Simulation summary

When monoclinic Li₂BaIrBr₈ (P2/m) is calculated with r2SCAN+rVV10, the energy above the convex hull is 83 meV per atom, the cohesive energy Ec is 3.34 eV/atom, the Fermi-level density of states is 0.21 per eV per atom, the Sommerfeld constant without mass enhancement is 5.8 mJ/(mol K²), the density is 4.91 g cm⁻³ and the heat of formation with spin-orbit effects included is -1.271 eV/atom. When monoclinic CrRu₅ (Cm) is calculated with r2SCAN, the energy above the convex hull is 34 meV per atom, the cohesive energy Ec is 5.79 eV/atom, the Fermi-level density of states is 0.79 per eV per atom, the Sommerfeld constant without mass enhancement is 11.16 mJ/(mol K²) and the density is 11.52 g cm⁻³. When monoclinic Sc₂Hf (Cm) is calculated with r2SCAN, the energy above the convex hull is 43 meV per atom, the cohesive energy Ec is 4.77 eV/atom, the Fermi-level density of states is 0.84 per eV per atom, the Sommerfeld constant without mass enhancement is 5.91 mJ/(mol K²), the density is 6.26 g cm⁻³ and the heat of formation with spin-orbit effects included is 0.039 eV/atom. When tetragonal HfVRh₄Zn₂ (P4/mmm) is calculated with r2SCAN, the energy above the convex hull is 16 meV per atom, the cohesive energy Ec is 5.16 eV/atom, the Fermi-level density of states is 0.42 per eV per atom, the Sommerfeld constant without mass enhancement is 7.92 mJ/(mol K²), the density is 11.25 g cm⁻³ and the heat of formation with spin-orbit effects included is -0.690 eV/atom. We ran r2SCAN on Pd3Ag4Au (Immm) and found that its energy above the convex hull is 46 meV per atom, its cohesive energy Ec is 3.45 eV/atom, its Fermi-level density of states is 0.30 per eV per atom, its Sommerfeld constant without mass enhancement is 5.60 mJ/(mol K²), its density is 11.98 g cm⁻³ and its heat of formation with spin-orbit effects included is -0.053 eV/atom. When orthorhombic CaY₂Zn₄Si₄ (Immm) is calculated with r2SCAN, the energy above the convex hull is 37 meV per atom, the cohesive energy Ec is 3.70 eV/atom, the Fermi-level density of states is 0.32 per eV per atom, the Sommerfeld constant without mass enhancement is 8.2 mJ/(mol K²) and the density is 4.79 g cm⁻³. When hexagonal BaSrNi₄Ge₂ (P-6m2) is calculated with r2SCAN, the energy above the convex hull is 21 meV per atom, the cohesive energy Ec is 4.17 eV/atom, the Fermi-level density of states is 0.63 per eV per atom, the Sommerfeld constant without mass enhancement is 11.92 mJ/(mol K²) and the density is 6.35 g cm⁻³. When Ba3ZnIn3 (C2/m) is calculated with r2SCAN, the energy above the convex hull is 40 meV per atom, the cohesive energy Ec is 2.60 eV/atom, the Fermi-level density of states is 0.52 per eV per atom, the Sommerfeld constant without mass enhancement is 8.61 mJ/(mol K²) and the density is 5.40 g cm⁻³. We ran r2SCAN on orthorhombic ZrNi₅P₂ (Immm) and found that its energy above the convex hull is 58 meV per atom, its cohesive energy Ec is 5.15 eV/atom, its Fermi-level density of states is 0.75 per eV per atom, its Sommerfeld constant without mass enhancement is 14.16 mJ/(mol K²) and its density is 7.63 g cm⁻³. We ran r2SCAN on La6Ir3Ag (P21/m) and found that its energy above the convex hull is 8 meV per atom, its cohesive energy Ec is 5.44 eV/atom, its Fermi-level density of states is 0.65 per eV per atom, its Sommerfeld constant without mass enhancement is 15.2 mJ/(mol K²), its density is 8.31 g cm⁻³ and its heat of formation with spin-orbit effects included is -0.630 eV/atom. We ran r2SCAN on tetragonal Zr₂NbCu (P4/mmm) and found that its energy above the convex hull is 90 meV per atom, its cohesive energy Ec is 5.43 eV/atom, its Fermi-level density of states is 1.02 per eV per atom, its Sommerfeld constant without mass enhancement is 9.64 mJ/(mol K²) and its density is 7.50 g cm⁻³. When Ag5Se2F (Cm) is calculated with r2SCAN, the energy above the convex hull is 56 meV per atom, the cohesive energy Ec is 2.89 eV/atom, the Fermi-level density of states is 0.17 per eV per atom, the Sommerfeld constant without mass enhancement is 3.28 mJ/(mol K²) and the density is 7.89 g cm⁻³.